{"formula": "B1 lanthanum phosphide", "case": "C substitutional on P (C(P))", "xc": "r2SCAN+rVV10 with HSE06 band edges", "remark": "further charges may be stable", "no. of unpaired electrons for defect charge 0": 1}
{"formula": "Be2Si2As3P", "sg": "C2, #5", "case": "O substitutional on P (O(P))", "xc": "r2SCAN with HSE06 band edges", "no. of unpaired electrons for defect charge +1": 0.00, "no. of unpaired electrons for defect charge 0": 1, "no. of unpaired electrons for defect charge -1": 0.00}
{"formula": "Tm4O4(BO3)Cl", "sg": "P2_1/c, #14", "case": "native Cl interstitial (Cl(i))", "xc": "r2SCAN with HSE06 band edges", "no. of unpaired electrons for defect charge +1": 0.00, "no. of unpaired electrons for defect charge 0": 1, "no. of unpaired electrons for defect charge -1": 0.00}
{"formula": "Cu2B2SeS3", "sg": "C2, #5", "case": "Se-on-B antisite (Se(B))", "xc": "r2SCAN with HSE06 band edges", "no. of unpaired electrons for defect charge +1": 0.00, "no. of unpaired electrons for defect charge 0": 1, "no. of unpaired electrons for defect charge -2": 1, "no. of unpaired electrons for defect charge -3": 0.00}
{"formula": "HgBeSe2", "sg": "I-42d, #122", "case": "Co substitutional on Hg (Co(Hg))", "xc": "r2SCAN with HSE06 band edges", "no. of unpaired electrons for defect charge 0": 3, "no. of unpaired electrons for defect charge -1": 2}
{"formula": "SrCa3Hf4O12", "sg": "Pm", "case": "La on Ca's site, site 1a at 0.48 0 0.51", "xc": "r2SCAN with HSE06 band edges", "remark": "further charges may be stable", "no. of unpaired electrons for defect charge +1": 0.00, "no. of unpaired electrons for defect charge 0": 1}
{"formula": "InAlO3", "sg": "P6_3/mmc, #194", "case": "N substitutional on O (N(O)), 4f (1/3, 2/3, z) with z = 0.09", "xc": "r2SCAN with HSE06 band edges", "no. of unpaired electrons for defect charge +2": 1, "no. of unpaired electrons for defect charge +1": 2, "no. of unpaired electrons for defect charge 0": 1, "no. of unpaired electrons for defect charge -1": 0.00}
{"formula": "Ba2MgC6O6N6", "sg": "R-3", "case": "N on O's site", "xc": "r2SCAN with HSE06 band edges", "no. of unpaired electrons for defect charge +2": 1, "no. of unpaired electrons for defect charge +1": 0.00, "no. of unpaired electrons for defect charge 0": 1, "no. of unpaired electrons for defect charge -1": 0.00}
{"formula": "geikielite (MgTiO3)", "sg": "R-3", "case": "O vacancy", "xc": "r2SCAN with HSE06 band edges", "remark": "further charges may be stable", "no. of unpaired electrons for defect charge +2": 0.00, "no. of unpaired electrons for defect charge +1": 1, "no. of unpaired electrons for defect charge 0": 0.00}
{"formula": "CsCa(N3)3·H2O", "sg": "P-1", "case": "N vacancy, site 2i at 0.04 0.82 0.45", "xc": "r2SCAN with HSE06 band edges", "no. of unpaired electrons for defect charge +1": 0.00, "no. of unpaired electrons for defect charge 0": 1, "no. of unpaired electrons for defect charge -1": 2, "no. of unpaired electrons for defect charge -2": 1}
{"formula": "La5O2NS4", "sg": "C2/m, #12", "case": "Zr substitutional on La (Zr(La)), Wyckoff site 4i, x = 0.08, y = 0, z = 0.59", "xc": "r2SCAN with HSE06 band edges", "no. of unpaired electrons for defect charge +1": 0.00, "no. of unpaired electrons for defect charge 0": 1}
{"formula": "Sr5CaAl2O8F2", "sg": "Fmm2, #42", "case": "vacant Al site (Va(Al))", "xc": "r2SCAN with HSE06 band edges", "no. of unpaired electrons for defect charge +3": 2, "no. of unpaired electrons for defect charge +2": 1, "no. of unpaired electrons for defect charge +1": 0.00, "no. of unpaired electrons for defect charge 0": 1, "no. of unpaired electrons for defect charge -1": 0.00, "no. of unpaired electrons for defect charge -2": 1}
{"formula": "BaHfN2", "sg": "P4/nmm", "case": "Hf vacancy", "xc": "r2SCAN with HSE06 band edges", "no. of unpaired electrons for defect charge +2": 0.00, "no. of unpaired electrons for defect charge +1": 1, "no. of unpaired electrons for defect charge -3": 1, "no. of unpaired electrons for defect charge -4": 0.00}
{"formula": "CaO2", "sg": "C2/c", "case": "N on O's site", "xc": "r2SCAN with HSE06 band edges", "no. of unpaired electrons for defect charge +1": 0.00, "no. of unpaired electrons for defect charge 0": 1, "no. of unpaired electrons for defect charge -1": 0.00}
{"formula": "cation-ordered wurtzite Zn3WN4", "case": "native W interstitial (W(i))", "xc": "r2SCAN with HSE06 band edges", "no. of unpaired electrons for defect charge +6": 0.00, "no. of unpaired electrons for defect charge +5": 1, "no. of unpaired electrons for defect charge +4": 0.00, "no. of unpaired electrons for defect charge +3": 1, "no. of unpaired electrons for defect charge +1": 1, "no. of unpaired electrons for defect charge 0": 0.00}
{"formula": "platinum(IV) sulfide (PtS2)", "sg": "R-3m, #166", "case": "vacant Pt site (Va(Pt))", "xc": "r2SCAN+rVV10 with HSE06 band edges", "no. of unpaired electrons for defect charge +1": 1, "no. of unpaired electrons for defect charge 0": 0.00, "no. of unpaired electrons for defect charge -1": 1, "no. of unpaired electrons for defect charge -2": 0.00}
{"formula": "Cu3GaAl2Se6", "sg": "C2, #5", "case": "Ga-on-Cu antisite (Ga(Cu)), Wyck. 2a, frac. coords. 0 0 0", "xc": "r2SCAN with HSE06 band edges", "no. of unpaired electrons for defect charge +2": 0.00, "no. of unpaired electrons for defect charge +1": 1, "no. of unpaired electrons for defect charge 0": 0.00}
{"formula": "tin(IV) sulfide (SnS2)", "sg": "R-3m, #166", "case": "vacant S site (Va(S)), Wyckoff 6c, x = 0, y = 0, z = 0.14", "xc": "r2SCAN+rVV10 with HSE06 band edges", "remark": "further charges may be stable", "no. of unpaired electrons for defect charge +2": 0.00, "no. of unpaired electrons for defect charge +1": 1, "no. of unpaired electrons for defect charge 0": 0.00}
{"formula": "Ba4AgAuO6", "sg": "Cmcm, #63", "case": "N substitutional on O (N(O)), at (0.15, 0, 0) on a 8e lattice site", "xc": "r2SCAN with HSE06 band edges", "no. of unpaired electrons for defect charge +2": 1, "no. of unpaired electrons for defect charge +1": 2, "no. of unpaired electrons for defect charge 0": 1, "no. of unpaired electrons for defect charge -1": 0.00}
{"formula": "Ca5Al2Sb6", "sg": "Pbam, #55", "case": "vacant Al site (Va(Al))", "xc": "r2SCAN+rVV10 with HSE06 band edges", "no. of unpaired electrons for defect charge +1": 0.00, "no. of unpaired electrons for defect charge 0": 1, "no. of unpaired electrons for defect charge -1": 0.00}
{"formula": "DyNbO4", "sg": "I41/a", "case": "interstitial Nb", "xc": "r2SCAN with HSE06 band edges", "no. of unpaired electrons for defect charge +5": 0.00, "no. of unpaired electrons for defect charge +3": 0.00, "no. of unpaired electrons for defect charge +2": 1, "no. of unpaired electrons for defect charge +1": 0.00, "no. of unpaired electrons for defect charge 0": 1}
{"formula": "8H-silicon carbide", "case": "Al substitutional on C (Al(C)), 2b site (1/3, 2/3, 0.22)", "xc": "r2SCAN with HSE06 band edges", "remark": "further charges may be stable", "no. of unpaired electrons for defect charge +2": 1, "no. of unpaired electrons for defect charge +1": 0.00, "no. of unpaired electrons for defect charge 0": 1, "no. of unpaired electrons for defect charge -1": 0.00}
{"formula": "SrBe2N2", "sg": "I4/mcm, #140", "case": "Li substitutional on Be (Li(Be))", "xc": "r2SCAN with HSE06 band edges", "remark": "further charges may be stable", "no. of unpaired electrons for defect charge 0": 1, "no. of unpaired electrons for defect charge -1": 0.00}
{"formula": "AgMg2InTe4", "sg": "I-42m, #121", "case": "Mg-on-Ag antisite (Mg(Ag))", "xc": "r2SCAN+rVV10 with HSE06 band edges", "remark": "further charges may be stable", "no. of unpaired electrons for defect charge +1": 0.00, "no. of unpaired electrons for defect charge 0": 1}
{"formula": "Mg2HgS3", "sg": "Fdd2, #43", "case": "interstitial H (H(i))", "xc": "r2SCAN with HSE06 band edges", "no. of unpaired electrons for defect charge +1": 0.00, "no. of unpaired electrons for defect charge 0": 1, "no. of unpaired electrons for defect charge -1": 0.00}
{"formula": "La2MgO4", "sg": "I4/mmm, #139", "case": "vacant O site (Va(O)), at (0, 0, 0.18) on a 4e lattice site", "xc": "r2SCAN with HSE06 band edges", "remark": "further charges may be stable; The perfect crystal gains by a distortion that a defect or a carrier set off in another calculation, so it is probably unstable at 0 K, and these numbers are for the undistorted form", "no. of unpaired electrons for defect charge +2": 0.00, "no. of unpaired electrons for defect charge +1": 1}
{"formula": "zirconium(IV) sulfide (ZrS2)", "sg": "P6_3mc, #186", "case": "vanadium substitutional on Zr", "xc": "r2SCAN+rVV10 with HSE06 band edges", "no. of unpaired electrons for defect charge +1": 0.00, "no. of unpaired electrons for defect charge 0": 1, "no. of unpaired electrons for defect charge -1": 2}
{"formula": "Ca2BiVO6", "sg": "Cmc21", "case": "Ca on Bi's site", "xc": "r2SCAN with HSE06 band edges", "no. of unpaired electrons for defect charge +2": 1, "no. of unpaired electrons for defect charge 0": 1, "no. of unpaired electrons for defect charge -1": 0.00}
{"formula": "yttrium oxyfluoride (YOF)", "sg": "Pnma, #62", "case": "native Y interstitial (Y(i))", "xc": "r2SCAN with HSE06 band edges", "no. of unpaired electrons for defect charge +3": 0.00, "no. of unpaired electrons for defect charge +2": 1, "no. of unpaired electrons for defect charge +1": 2, "no. of unpaired electrons for defect charge 0": 1, "no. of unpaired electrons for defect charge -1": 0.00}
{"formula": "scandium oxysulfide (Sc2O2S)", "sg": "P6_3/mmc, #194", "case": "native Sc interstitial (Sc(i))", "xc": "r2SCAN with HSE06 band edges", "remark": "further charges may be stable", "no. of unpaired electrons for defect charge +3": 0.00, "no. of unpaired electrons for defect charge +1": 2, "no. of unpaired electrons for defect charge 0": 1, "no. of unpaired electrons for defect charge -1": 0.00}
{"formula": "bismuth(III) arsenate (BiAsO4)", "sg": "P2_1/c, #14", "case": "N substitutional on O (N(O)), at (0.36, 0.6, 0.03) on a 4e lattice site", "xc": "r2SCAN with HSE06 band edges", "no. of unpaired electrons for defect charge +1": 2, "no. of unpaired electrons for defect charge 0": 1, "no. of unpaired electrons for defect charge -1": 0.00}
{"formula": "corundum-type Mg4Ta2O9", "sg": "P-3c1, #165", "case": "Li substitutional on Mg (Li(Mg)), 4d (1/3, 2/3, z) with z = 0.31", "xc": "r2SCAN with HSE06 band edges", "no. of unpaired electrons for defect charge +1": 0.00, "no. of unpaired electrons for defect charge 0": 1, "no. of unpaired electrons for defect charge -1": 0.00}